Computed values

Formula & Space group & Theory & Result \\
\hline
Li2C2N2TeSe & #156 & MACE-MPA-0 (machine-learned potential) & unit-cell volume 411.3 Å³; number of formula units Z 2; volume per atom 25.70 Å³ \\
Cd3HgSe4 & P-43m & PET-MAD-S 1.6 (machine-learned potential) & unit-cell volume 232.7 Å³; number of formula units Z 1 \\
Al8As3PSb4 & #119 & r²SCAN+D3(BJ) & unit-cell volume 811.4 Å³; number of formula units Z 2; volume per atom 25.36 Å³ \\
Sm3MnAu5 & R-3 & GGA-PBE & unit-cell volume (hexagonal axes) 1207 Å³; number of formula units Z 6 \\
MgZn2N2 & P-3m1 & r²SCAN & unit-cell volume (5 atoms) 54.25 Å³ \\
Al2Ga3PAs4 & #8 & GGA-PBE & unit-cell volume 461.3 Å³; number of formula units Z 2 \\
Sr3SiO5 (tristrontium silicate) & #130 & r²SCAN & unit-cell volume (Z = 4) 522.0 Å³; volume per atom 14.50 Å³ \\
Pu3B2 & #38 & GGA-PBE & unit-cell volume 163.1 Å³; number of atoms in the cell 10 \\
MoBa3O6 & #12 & HSE & unit-cell volume 334.7 Å³; number of atoms in the cell 20; volume per atom 16.74 Å³ \\
SnCdCaH2 & #156 & MACE-MPA-0 (machine-learned potential) & unit-cell volume (5 atoms) 90.21 Å³ \\
Be5NbO6 & C2/m & r²SCAN & unit-cell volume 189.6 Å³; number of formula units Z 2 \\
Ni2GeSi & Pmc21 & PET-OMat-S (machine-learned potential) & unit-cell volume 103.1 Å³; number of atoms in the cell 8; volume per atom 12.89 Å³ \\
InSb2O4Br & #123 & HSE & unit-cell volume 125.7 Å³; number of formula units Z 1; volume per atom 15.71 Å³ \\
In3AsS3 & #8 & HSEsol & unit-cell volume 382.2 Å³; number of atoms in the cell 14 \\
Pb3Ge2Se5 & #166 & PET-OMat-S (machine-learned potential) & unit-cell volume (hexagonal axes, Z = 3) 809.2 Å³ \\
SnGe3Se3Te & #6 & rev-vdW-DF2 & unit-cell volume 205.9 Å³; number of formula units Z 1 \\